Simulation summary

Compound & Space group & Method & Result \\
\hline
MgTi₄V₇O₁₆ & R3̄m, rhombohedral & r2SCAN+U & volume of the unit cell (hexagonal axes) 922.3 Å³; number of atoms in the cell 84 \\
CuP₄Se₃Cl & P2₁/c, monoclinic & r2SCAN+rVV10 & cell volume V 864.0 Å³; number of atoms in the cell 36 \\
CaCu₂SiTe₄ & I4̄2m, tetragonal & r2SCAN+D4 & cell volume V 465.7 Å³; number of formula units Z 2; volume per atom 29.10 Å³ \\
RuCuZn₂ & P4/mmm, tetragonal & DFT-PBEsol & volume of the unit cell 50.92 Å³; number of atoms in the cell 4; volume per atom 12.73 Å³ \\
CaCo₂Si₃ & Cmcm, orthorhombic & DFT (r2SCAN) & unit cell volume (24 atoms) 341.0 Å³ \\
GaAl & Cmmm & PET-OMAD-S (machine-learned potential) & unit cell volume 267.2 Å³; number of formula units Z 8 \\
CuAsSe & Pnma, orthorhombic & DFT-PBEsol & volume of the unit cell 251.9 Å³; number of atoms in the cell 12; volume per atom 20.99 Å³ \\
GeVAsO₆ & P312, trigonal & DFT-PBEsol & conventional cell volume 98.42 Å³; number of formula units Z 1 \\
YZn₂Ge₂ & Cmcm, orthorhombic & PET-OMat-S (machine-learned potential) & cell volume V 372.7 Å³; number of formula units Z 4; volume per atom 18.63 Å³ \\
CuPt-ordered Ga₀.₅Al₀.₅As & R3m, rhombohedral & GFN1-xTB (tight binding) & unit cell volume (hexagonal axes, 12 atoms) 273.9 Å³ \\
TiSnS₂Se₂ & Cm, monoclinic & rev-vdW-DF2 & volume of the conventional unit cell 281.3 Å³; number of formula units Z 2; volume per atom 23.44 Å³ \\
rutile-type zirconium dioxide & - & rigid-ion Morse (force field) & cell volume (Z = 2) 76.76 Å³ \\